Computed values

At the SevenNet-l3i5 (machine-learned potential) level, Cd3HgS4 (space group R-3m) shows a V/N of 21.1 Å3/atom. According to DFT-r2SCAN, tetragonal LaPdAlN (space group P4/nmm, tetragonal) has a V/N of 17.5 Å3/atom. At the DFT-PBEsol level, tetragonal W<sub>2</sub>RuPt (space group P4/mmm, tetragonal) shows a V/N of 14.7 Å3/atom. At the r²SCAN+rVV10 level, orthorhombic Rb<sub>2</sub>CuBr<sub>3</sub> (space group Pnma, orthorhombic) shows a V/N of 31.7 Å3/atom.